Q: What does r2SCAN give for Rh9Zr2Sc (space group P4/mmm)?
A: The permittivity at 633 nm (ε1) is -15 and the permittivity at 633 nm (ε2) is 23.

Task: estimate the r2SCAN result for ordered Ge0.25Si0.75 (space group C2/m).
Answer: density 3.14 g/cm³, energy above competing phases 6 meV/atom and cohesive energy 4.46 eV/atom

Q: What does HSE06 + spin-orbit coupling give for Bi2Ge3Te6 (space group R3m)?
A: The undoped Seebeck coefficient (a, 300 K) is 5 μV/K.

Q: What does DSH+SOC give for C4H4Cl2HgN2O (space group P21/c) (at 3 GPa)?
A: The theoretical band gap is 5.04 eV.

Q: What does r2SCAN+U give for SnMnGeO6 (space group P42nm) (at 300 K)?
A: The frequency below which heat is carried in 100 nm grains (50%) is 129 cm-1 and the frequency below which heat is carried in 100 nm grains (90%) is 275 cm-1.

Q: What does r2SCAN give for Ag2Mg2Sr (space group I4/mmm)?
A: The reflectance (450 nm) is 74 %, the reflectance (550 nm) is 83 %, the reflectance (633 nm) is 83 % and the reflectance (650 nm) is 84 %.

Task: estimate the r2SCAN+rVV10 result for Ag2In2Te3Se (space group C2).
Answer: magnetic moment 0.00 μB per atom

Task: estimate the an optimally tuned hybrid (PBE-based, with a spin-orbit correction) result for AlCdAgTe3 (space group Cc).
Answer: theoretical excess of the least direct gap over the band gap, by the optimally tuned hybrid 0.00 eV

Q: What does mBEEF give for the (11-20) face of ordered Hf0.5Ti0.5N (space group P63/mmc) (6.1 Å film)?
A: The density of states within about 0.2 eV of the Fermi level is 0.308 states/eV per atom.

Task: estimate the r2SCAN+rVV10 and r2SCAN result for Se2S (space group C2).
Answer: largest longitudinal e 0.55 C/m², largest longitudinal d 67.7 pC/N, largest shear d 145 pC/N, size of hydrostatic d 15.5 pC/N, largest longitudinal g 576 mV m/N and largest thickness coupling k2 18.8 %

Task: estimate the r2SCAN result for TaRb2OF5 (space group I4mm).
Answer: theoretical least direct gap 5.84 eV and theoretical band gap with spin-orbit coupling 5.75 eV

Task: estimate the r2SCAN result for Ni2AgSe3 (space group P-3m1).
Answer: electrons per atom (filled shells, Ag 4d) 9.9, band centre from the Fermi level (filled shells, Ag 4d) -3.83 eV, electrons per atom (filled shells, Ni 3d) 8.7, band centre from the Fermi level (filled shells, Ni 3d) -1.87 eV, electrons per atom (filled shells, Se 4p) 4.5 and band centre from the Fermi level (filled shells, Se 4p) -3.42 eV

Task: estimate the r2SCAN + spin-orbit coupling result for C6H8Cl2N2Pt (space group P2/c).
Answer: valence spin splitting 0.00 meV, valence spin splitting coefficient α 0.00 eV Å, conduction spin splitting 0.00 meV and conduction spin splitting coefficient α 0.00 eV Å

Task: estimate the r2SCAN result for Al2ZnSiO6 (space group C2/c).
Answer: electrons per atom (filled shells, O 2p) 5.3 and band centre from the valence band top (filled shells, O 2p) -2.44 eV

Q: What does r2SCAN+rVV10 give for the Cu(111)/fcc Co(111) interface?
A: The work of separation is 4.19 J/m², the shortest distance across is 2.53 Å and the contact potential is -0.190 eV.

Task: estimate the PET-OMat-S (machine-learned potential) result for Cu4ScInAl2S4Se4 (space group C2).
Answer: volume 21.7 Å³ per atom

Task: estimate the r2SCAN result for PbSn3Si2 (space group Imm2) (+2.4% biaxial strain in the (100) plane).
Answer: theoretical band gap 0.00 eV

Task: estimate the HSE06 result for the (10-11) face of Ca10P6O24Te (space group P-3) (O (out of CaO2) termination above Ca (out of CaO), O (out of CaO), O, PO, CaO (out of CaO2) and PO2, from the bulk band edges).
Answer: surface electron affinity 1.26 eV

Task: estimate the r2SCAN+rVV10 result for Si3O2Cl8 (space group Pnma).
Answer: field gradient Vzz (O) 9.73 ×10²¹ V/m², field gradient's asymmetry (O) 0.17, quadrupole coupling size (O) 6.02 MHz and highest NQR line (O) 1.80 MHz

Q: What does r2SCAN+U+rVV10 give for PuCuNaCl6 (space group P-31c)?
A: The magnetic moment is 0.44 μB per atom.

Q: What does r2SCAN give for NpSr2Na3O6 (space group C2/m)?
A: The formation energy is -2.67 eV per atom.

Task: estimate the HSE06 result for an interstitial hydrogen atom in arsenopyrite-type RuSbS.
Answer: transition level above valence band (+1/0) 1.07 eV, transition level below conduction band (+1/0) 0.47 eV, transition level above valence band (0/-1) 1.17 eV and transition level below conduction band (0/-1) 0.37 eV

Q: What does a dielectric-dependent hybrid + spin-orbit coupling give for the BaxSr1−xGeO3 (x = 0.5)/PbZrxGe1−xO3 (x = 0.5) interface grown on SrTiO3(001) (remark: this method failed a lab check: barrier for electrons)?
A: The electron barrier from the first layer into the second is 2.575 eV.

Task: estimate the r2SCAN+rVV10 result for InCd2TlCl6 (space group C2/c).
Answer: formation energy -1.24 eV per atom

Q: What does r2SCAN give for Al3Cu2Pd2 (space group R-3m)?
A: The reflectance (450 nm) is 42 %, the reflectance (550 nm) is 28 %, the reflectance (633 nm) is 69 % and the reflectance (650 nm) is 73 %.

Q: What does r2SCAN+rVV10 give for La4MgTe7 (space group Cm)?
A: The electron mass (along b) is 0.34 m_e, the electron mass (at 3° from a) is 0.70 m_e and the electron mass (at 3° from the normal to the ab plane) is 1.9 m_e.

Q: What does r2SCAN+rVV10 give for BeSrF4 (space group P21/c)?
A: The shear modulus is 26 GPa and the Young's modulus is 69 GPa.

Task: estimate the r2SCAN result for Zr4GaC2Bi (space group P-6m2).
Answer: electrons per atom (filled shells, Zr 4d) 2.9, band centre from the Fermi level (filled shells, Zr 4d) -2.70 eV, electrons per atom (filled shells, Ga 4s) 1.3, band centre from the Fermi level (filled shells, Ga 4s) -5.78 eV, electrons per atom (filled shells, Ga 4p) 2.2 and band centre from the Fermi level (filled shells, Ga 4p) -1.84 eV

Task: estimate the r2SCAN+rVV10 with HSE06 band edges result for a sulfur vacancy in SnSr2S4 (space group Ama2) (site 4b at 0.25 0.07 0.81, in the growth that favours it most) (remark: further charges may be stable).
Answer: formation energy with Fermi level in mid gap 1.24 eV

Q: What does r2SCAN give for CuPd5Mn4 (space group Pmmm)?
A: The volume is 14.4 Å³ per atom.

Q: What does r2SCAN+rVV10 give for Pt2ZrSe4Te2 (space group P-3m1)?
A: The lowest optical phonon at the zone centre (negative if imaginary) is 24.29 cm⁻¹.

Q: What does r2SCAN+rVV10 give for the Ba3SnO(110)/Lu2Si2O7(110) interface (remark: this method failed a lab check: work of separation)?
A: The work of separation is 0.608 J/m².